Compound; Space group; Method; Remark; Mixing enthalpy with respect to C2/m Sn5Se5S and C2/m Pb5Se5S [meV/atom]
Sn4PbSe5S; C2/m; HSE06 hybrid DFT; doubtful: it includes the strain energy of another functional's geometry; -16.12